Simulation summary

ScRuSn in I4/mmm, (001) surface, ending in ScSn over 2 Ru by r2SCAN meta-GGA => surface energy σ 0.56 J/m^2